First-principles data

When KZrF5 (P-1) is calculated with PBE0, of the electrons alone, at long wavelengths, the refractive index anisotropy (Δn) is 0.016 and the refractive index is 1.496.
When trigonal ordered InP0.75As0.25 (#156) is calculated with SOGGA (remark: doubtful: the gap is so narrow that the bands may be inverted), the hole conductivity effective mass (directional harmonic mean) is 0.077 m_e.
When monoclinic Ca4PBr5 (#12) is calculated with r2SCAN, the electron band mass is 0.55 m_e.
We ran r²SCAN+rVV10 on rhombohedral NaLuPo2 (#166) and found that its lutetium 5d occupation number per atom is 1.8, its band center ε_5d − E_VBM of occupied Lu states is -2.86 eV, its lutetium 4f occupation number per atom is 14, its band center ε_4f − E_VBM of occupied Lu states is -5.48 eV, its polonium 6p occupation number per atom is 4.8 and its band center ε_6p − E_VBM of occupied Po states is -2.13 eV.
We ran r2SCAN on Ge11Si18P3 (P1) and found that its elastic constant C24 is 7.9 GPa, its elastic constant C25 is -0.3 GPa, its elastic constant C26 is -7.6 GPa, its elastic constant C34 is 3.8 GPa, its elastic constant C35 is -9.6 GPa and its elastic constant C36 is 11.6 GPa.
We ran r2SCAN on imiterite (Ag2HgS2) and found that its theoretical smallest valence-to-conduction band separation at the same k-point is 0.88 eV and its theoretical band gap with SOC is 0.88 eV.
When a neutral vacant P site (VP) in hexagonal Nb4GaC2P (#187) (phosphorus-rich environment) is calculated with r2SCAN, the formation energy before relaxation is 3.05 eV and the net moment change is 0.0 Bohr magnetons.
When monoclinic Rb2US3 (#12) is calculated with r²SCAN+rVV10, the energy above the convex hull is 5 meV/atom, the crystal binding energy relative to isolated atoms is 4.52 eV per atom, the calculated density is 4.73 g/cm³ and the formation energy with SOC is -1.702 eV per atom.
When Mo3Rh2Cu3 (R32) is calculated with SCAN, the theoretical energy band gap is 0.0 eV.
When V5Si3 (110) deposited on SmSI (0001) is calculated with r²SCAN+rVV10 (remark: this method failed a lab check: work of separation), the work of separation is 0.40 J m⁻².
We ran r²SCAN+U on rhombohedral CsNpF6 (#148) and found that its average partial charge on cesium by Bader partitioning is 0.96 e, its average partial charge on neptunium by Bader partitioning is 3.04 e and its average partial charge on fluorine by Bader partitioning is -0.67 e.
When monoclinic SiSeSF5 (#8) is calculated with rVV10, the average volume per atom is 15 A^3/atom.
We ran r2SCAN on a (100)-oriented tetragonal V8N surface (#136) (outermost layer V, subsurface V and 2 V) and found that its vacuum work function is 4.8 eV.
When trigonal Tm6MnGe2S14 (#143) is calculated with HSE06 (remark: 4f levels left out), the theoretical energy band gap is 2.4 eV.
We ran OFR2 on trigonal Ru3RhPt2 (#156) and found that its DOS near EF (about ±0.4 eV) is 1.071 states/eV per atom.
When monoclinic MgSO3·5H2O (#8) is calculated with HSE06, the theoretical smallest valence-to-conduction band separation at the same k-point is 6.29 eV.
When Cs2Mg2Te2Se (C2/m) is calculated with r²SCAN+rVV10, the selenium 4p occupation number per atom is 5.5 and the band center ε_4p − E_VBM of occupied Se states is -0.93 eV.
We ran HSE06 on rhombohedral ordered Mg0.8Hg0.2S (#160) and found that its HSE06 lattice thermal conductivity in the a direction at 300 K from the phonon BTE is 10.69 W/m·K, its lattice thermal conductivity κb at 300 K from HSE06 BTE calculations is 10.69 W/m·K, its c-axis lattice thermal conductivity at 300 K from the Boltzmann transport equation with HSE06 is 1.49 W/m·K, its HSE06 BTE mean free path Λ50 at 50% thermal conductivity accumulation at 300 K is 24.4 nm, its orientation-averaged phonon thermal conductivity at 300 K excluding phonon-isotope scattering (BTE with the HSE06 hybrid functional) is 7.94 W/m·K and its four-phonon scattering rate normalized to the total rate for heat-carrying phonons at 300 K (BTE at the HSE06 level) is 18.1 %.
We ran r²SCAN+rVV10 on trigonal triniobium octachloride (#164) and found that its layer thickness between outermost atomic planes is 3.49 angstrom, its lattice strain on going from bulk to free-standing monolayer is 0.0 %, its bulk interlayer spacing is 6.13 angstrom and its shortest interlayer contact is 3.48 angstrom.
We ran r²SCAN+rVV10 with HSE06 band edges on a Cl-for-S substitution (ClS) in tetragonal germanium disulphide (#137) (in the growth limit that most favours this defect) and found that its formation energy ΔEf with the Fermi level at the center of the bandgap is 1.10 eV.
We ran PBEsol on triclinic Sn3As2SeS5 (#1) (ε_biax = -0.5% in the (010) plane) and found that its cell parameter a is 6.509 angstrom, its length of lattice vector b is 6.833 angstrom, its unit-cell edge length c is 6.996 angstrom, its calculated density is 4.525 g/cm³, its average nearest-neighbor distance is 2.455 angstrom and its minimum distance from As to its nearest neighbors is 2.275 angstrom.
We ran r²SCAN+rVV10 on CuTe (001) deposited on Mo2B (001) and found that its work of separation is 2.59 J m⁻², its shortest interfacial contact distance is 2.67 angstrom and its work function of the film minus that of the substrate is -0.18 eV.
We ran r2SCAN on hexagonal Sc4InN3 (#194) and found that its reflectance at 450 nm is 27 %, its reflectance at 550 nm is 36 %, its reflectance at 633 nm is 39 % and its reflectance at 650 nm is 40 %.
We ran r2SCAN on orthorhombic YPdGa (#62) and found that its Y 4d projected DOS at the Fermi level (states/eV per Y atom) is 0.64, its Pd 4d projected DOS at the Fermi level (states/eV per Pd atom) is 0.19, its Ga 4s projected DOS at the Fermi level (states/eV per Ga atom) is 0.041 and its Ga 4p projected DOS at the Fermi level (states/eV per Ga atom) is 0.66.
When CaZrWO6 (P-31c) is calculated with r2SCAN, the elastic constant C11 is 264 GPa, the elastic constant C12 is 135 GPa, the elastic constant C13 is 58.7 GPa, the elastic constant C33 is 104 GPa, the elastic constant C44 is 45.3 GPa and the elastic constant C15 is 11.7 GPa.
When rhombohedral Pb2Sn2SeTe3 (#160) (ε_biax = +0.5% in the (0001) plane) is calculated with HSE06, the cell parameter a is 4.505 angstrom, the unit-cell edge length c is 43.88 angstrom, the calculated density is 7.192 g/cm³, the average nearest-neighbor distance is 3.146 angstrom and the strain along the (0001) plane normal is -0.988 %.
When a neutral Zr interstitial in ZrIrIn5 (P4/mmm) (28-atom cell) is calculated with vdW-DF2, the DOS near EF (about ±0.4 eV) is 0.487 states/eV per atom.
When AcB2O4I (P-1) is calculated with r2SCAN, the B–O nearest-neighbor distance is 1.33 angstrom, the Ac–O nearest-neighbor distance is 2.50 angstrom and the B–I nearest-neighbor distance is 3.19 angstrom.
When Ti2PtAgAl2 (P-6m2) is calculated with r2SCAN, the shear elastic modulus is 63.9 GPa, the Young's modulus E is 167 GPa, the negative ratio of transverse to axial strain is 0.31, the calculated density is 7.85 g/cm³, the incompressibility K is 141 GPa and the universal anisotropy factor AU is 0.45.
We ran r²SCAN+rVV10 on rhombohedral Y2N (#166) and found that its free-carrier plasma frequency is 2.36 eV, its root-mean-square Fermi velocity is 3.66 ×10⁵ m/s, its figure of merit ρ0λ is 33.5 ×10⁻¹⁶ Ω m², its minimum plasma energy ħω_p is 0.45 eV, its maximum plasma energy ħω_p is 2.87 eV and its product of bulk resistivity and mean free path (ρ0λ) along the optimal axis is 22.7 ×10⁻¹⁶ Ω m².
We ran r2SCAN on La3Cu2Sn2 (Immm) and found that its La 5d projected DOS at the Fermi level (states/eV per La atom) is 0.83, its La 4f projected DOS at the Fermi level (states/eV per La atom) is 0.068, its Cu 3d projected DOS at the Fermi level (states/eV per Cu atom) is 0.068, its Sn 5s projected DOS at the Fermi level (states/eV per Sn atom) is 0.013 and its Sn 5p projected DOS at the Fermi level (states/eV per Sn atom) is 0.25.
We ran r2SCAN on tetragonal Sc4TiN4 (#87) and found that its phonon-limited resistivity at 300 K along the most conductive direction (r2SCAN, with any spin-orbit correction) is 26.16 uOhm cm.